Calculated properties

chalcopyrite BeGeP₂
functional: full matrix elements in PBEsol, on HSE06's bands
μ_h from full matrix elements: 410 cm² V⁻¹ s⁻¹